Simulation summary

When 3R-CuLaO₂ is calculated with derived from HSE06, and from the study of self-trapping (r2SCAN, with the carrier's self-interaction removed), with any spin-orbit correction, the theoretical separation of the self-trapped hole level from the CBM (any SOC correction included in the gap) is 2.83 eV.
When In4SeS5 in Pmmn is calculated with derived from HSE06, and from the study of self-trapping (r2SCAN+rVV10, with the carrier's self-interaction removed), with any spin-orbit correction, the theoretical separation of the self-trapped hole level from the CBM (any SOC correction included in the gap) is 0.44 eV.
When monoclinic CsGe₂NaO₅ in P2₁/c is calculated with derived from HSE06, and from the study of self-trapping (r2SCAN, with the carrier's self-interaction removed), with any spin-orbit correction, the theoretical separation of the self-trapped hole level from the CBM (any SOC correction included in the gap) is 2.51 eV.
We ran derived from HSE06, and from the study of self-trapping (r2SCAN+rVV10, with the carrier's self-interaction removed), with any spin-orbit correction on monoclinic F₅K₂OSb in Cm and found that its theoretical separation of the self-trapped hole level from the CBM (any SOC correction included in the gap) is 2.01 eV.